NbBGe2 in R3m | PBEsol | unit-cell volume (hexagonal axes) 180.5 Å³ | number of formula units Z 3
Ge1 Mo1 Si5 W2 in I4mm, tetragonal | r²SCAN | unit-cell volume 245.9 Å³ | number of atoms in the cell 18